Computed values

NbNi2TeSe2 (space group P21/m, no. 11) by r2SCAN+rVV10 => distance to the convex hull 25 meV atom⁻¹, cohesive energy of the solid 4.65 eV atom⁻¹, total DOS at the Fermi energy 0.49 per eV per atom, unrenormalized Sommerfeld coefficient γ0 6.90 mJ/(mol K²), density 6.52 g cm⁻³, formation energy per atom including spin-orbit coupling -0.567 eV atom⁻¹
Y5Sc4Ga4 (space group I4/m) by r2SCAN => distance to the convex hull 49 meV atom⁻¹, cohesive energy of the solid 4.18 eV atom⁻¹, total DOS at the Fermi energy 0.72 per eV per atom, unrenormalized Sommerfeld coefficient γ0 22.0 mJ/(mol K²), density 4.69 g cm⁻³
Zr2Rh5Si3 (space group Cmc21, no. 36) by r2SCAN => distance to the convex hull 48 meV atom⁻¹, cohesive energy of the solid 6.26 eV atom⁻¹, total DOS at the Fermi energy 0.46 per eV per atom, unrenormalized Sommerfeld coefficient γ0 10.9 mJ/(mol K²), density 8.69 g cm⁻³
Cu3Zn3In (space group P21/m) by PET-MAD, harmonic, at constant volume, on a structure that the potential relaxed and DFT didn't => constant-volume heat capacity CV at 298 K (MLIP, harmonic approximation) 167.3 J/(mol K)
RbEu2Cl6 (space group P-31m, no. 162) by r2SCAN+rVV10 => distance to the convex hull 33 meV atom⁻¹, cohesive energy of the solid 4.08 eV atom⁻¹, total DOS at the Fermi energy 1.04 per eV per atom, unrenormalized Sommerfeld coefficient γ0 22.14 mJ/(mol K²), density 3.28 g cm⁻³
Ca2MgMnSe4 (space group P2/m, no. 10) by r2SCAN => heat capacity Cv at 50 K 64.0 J/(mol K), heat capacity Cv at 100 K 137.6 J/(mol K), heat capacity Cv at 200 K 180.0 J/(mol K), heat capacity Cv at 298 K 190.4 J/(mol K), heat capacity Cv at 600 K 197.6 J/(mol K), heat capacity Cv at 1000 K 198.4 J/(mol K)
Y2Rh4SnGe3 (space group P-4m2, no. 115) by r2SCAN => distance to the convex hull 55 meV atom⁻¹, cohesive energy of the solid 5.35 eV atom⁻¹, total DOS at the Fermi energy 0.50 per eV per atom, unrenormalized Sommerfeld coefficient γ0 11.7 mJ/(mol K²), density 8.43 g cm⁻³, formation energy per atom including spin-orbit coupling -0.859 eV atom⁻¹
Zr3VRu4 (space group P4/mmm) by r2SCAN => distance to the convex hull 63 meV atom⁻¹, cohesive energy of the solid 6.42 eV atom⁻¹, total DOS at the Fermi energy 0.37 per eV per atom, unrenormalized Sommerfeld coefficient γ0 6.88 mJ/(mol K²), density 9.24 g cm⁻³
URuGa (space group P-62m, no. 189) by r2SCAN => distance to the convex hull 0.0 meV atom⁻¹, cohesive energy of the solid 5.32 eV atom⁻¹, total DOS at the Fermi energy 0.94 per eV per atom, unrenormalized Sommerfeld coefficient γ0 6.69 mJ/(mol K²), density 12.36 g cm⁻³, formation energy per atom including spin-orbit coupling -0.491 eV atom⁻¹; vs experiment: Sommerfeld coefficient 51.9 mJ/(mol K²) (Fe2P type)
LuInP2O8 (space group I-4m2, no. 119) by r2SCAN => isotropically averaged linear thermal expansion coefficient (TEC) at 300 K 5.151 ppm/K, α⊥c(300 K) 5.395 ppm/K, linear thermal expansion coefficient parallel to the c axis at 300 K 4.662 ppm/K, Grüneisen γ(300 K) 0.982, constant-pressure heat capacity at 300 K 199.6 J/(mol K), entropy at 298.15 K 193.6 J/(mol K)
Sc2MnPt9 (space group P4/mmm) by r2SCAN => distance to the convex hull 7 meV atom⁻¹, cohesive energy of the solid 6.11 eV atom⁻¹, total DOS at the Fermi energy 0.77 per eV per atom, unrenormalized Sommerfeld coefficient γ0 21.7 mJ/(mol K²), density 16.98 g cm⁻³, formation energy per atom including spin-orbit coupling -0.882 eV atom⁻¹
Co2Sn3 (space group P-3m1), on the lattice of Co2In3 by PBEsol+DMFT => electronic specific heat coefficient Cel/T 7.835 mJ/(mol K²)
Y3GeS2 (space group Immm, no. 71) by r2SCAN => distance to the convex hull 0.0 meV atom⁻¹, cohesive energy of the solid 5.64 eV atom⁻¹, total DOS at the Fermi energy 0.26 per eV per atom, unrenormalized Sommerfeld coefficient γ0 3.66 mJ/(mol K²), density 4.91 g cm⁻³
Hf2VB6 (space group P6/mmm, no. 191) by r2SCAN => distance to the convex hull 57 meV atom⁻¹, cohesive energy of the solid 6.97 eV atom⁻¹, total DOS at the Fermi energy 0.21 per eV per atom, unrenormalized Sommerfeld coefficient γ0 4.59 mJ/(mol K²), density 9.36 g cm⁻³, formation energy per atom including spin-orbit coupling -0.914 eV atom⁻¹
CrRu2Ir5 (space group Fmm2, no. 42) by r2SCAN => distance to the convex hull 33 meV atom⁻¹, cohesive energy of the solid 6.58 eV atom⁻¹, total DOS at the Fermi energy 0.94 per eV per atom, unrenormalized Sommerfeld coefficient γ0 17.68 mJ/(mol K²), density 18.23 g cm⁻³, formation energy per atom including spin-orbit coupling -0.123 eV atom⁻¹
TaV4Fe5 (space group P4/mmm, no. 123) by r2SCAN => distance to the convex hull 87 meV atom⁻¹, cohesive energy of the solid 5.04 eV atom⁻¹, total DOS at the Fermi energy 0.76 per eV per atom, unrenormalized Sommerfeld coefficient γ0 17.9 mJ/(mol K²), density 8.48 g cm⁻³, formation energy per atom including spin-orbit coupling -0.047 eV atom⁻¹
Li2CeMgSe4 (space group P2/m, no. 10) by r2SCAN => heat capacity Cv at 50 K 68.0 J/(mol K), heat capacity Cv at 100 K 137.6 J/(mol K), heat capacity Cv at 200 K 180.0 J/(mol K), heat capacity Cv at 298 K 190.4 J/(mol K), heat capacity Cv at 600 K 196.8 J/(mol K), heat capacity Cv at 1000 K 198.4 J/(mol K)
TiNbCN (space group P4/mmm, no. 123) by r2SCAN => entropy at 298.15 K 67.40 J/(mol K)
Ti5Se8 (space group C2/m, no. 12) by r2SCAN => distance to the convex hull 0.0 meV atom⁻¹, cohesive energy of the solid 4.71 eV atom⁻¹, total DOS at the Fermi energy 0.40 per eV per atom, unrenormalized Sommerfeld coefficient γ0 12.1 mJ/(mol K²), density 5.31 g cm⁻³
Sc2Mg2Cu3 (space group R-3m, no. 166) by r2SCAN => distance to the convex hull 65 meV atom⁻¹, cohesive energy of the solid 3.44 eV atom⁻¹, total DOS at the Fermi energy 0.48 per eV per atom, unrenormalized Sommerfeld coefficient γ0 7.98 mJ/(mol K²), density 4.41 g cm⁻³
HfNbMn2 (space group Fm-3m, no. 225), (110) slab, 8.7 Å thick film by PBEsol+DMFT => electronic specific heat coefficient Cel/T 25.204 mJ/(mol K²)
Pt5Ni (space group Cmmm, no. 65) by PBEsol+DMFT => electronic specific heat coefficient Cel/T 30.264 mJ/(mol K²)
BaGa2Sn6 (space group P4/mmm, no. 123) by r2SCAN => distance to the convex hull 164 meV atom⁻¹, cohesive energy of the solid 3.12 eV atom⁻¹, total DOS at the Fermi energy 0.45 per eV per atom, unrenormalized Sommerfeld coefficient γ0 9.63 mJ/(mol K²), density 6.71 g cm⁻³, formation energy per atom including spin-orbit coupling -0.090 eV atom⁻¹
MoRh2Pt4 (space group C2/m, no. 12) by r2SCAN => distance to the convex hull 25 meV atom⁻¹, cohesive energy of the solid 5.82 eV atom⁻¹, total DOS at the Fermi energy 0.83 per eV per atom, unrenormalized Sommerfeld coefficient γ0 13.72 mJ/(mol K²), density 17.35 g cm⁻³, formation energy per atom including spin-orbit coupling -0.209 eV atom⁻¹